Sr2CdAs2 (Cmc21, No. 36), valence-band holes by r2SCAN + SOC (remark: The undoped crystal's own electrons and holes change the coefficient by 10 μV/K or more up to 10¹⁸ per cm³ at 900 K, and the second set's often at heavier doping and lower temperature too. Those values hang on the gap, and on giving electrons and holes the same relaxation time. r2SCAN usually makes a gap too narrow. HSE06 gives these bands a gap of 1.19 eV) → Seebeck coefficient (1e+18 cm⁻³ doping, 900 K) 605 uV/K, Seebeck coefficient (1e+19 cm⁻³ doping, 900 K) 426 uV/K, Seebeck coefficient (1e+20 cm⁻³ doping, 900 K) 243 uV/K, Seebeck coefficient (1e+21 cm⁻³ doping, 900 K) 106 uV/K
GaAl2B2As5 (R3m) by r2SCAN+D3(BJ)-ATM+SOC → electron effective mass 0.12 m₀
Ta4W18SbP (P4mm, No. 99) by DFT-PBEsol → B_0 265 GPa
Fe5Sn7 (I4mm, No. 107) by DFT-r2SCAN → density ρ 7.88 g/cm³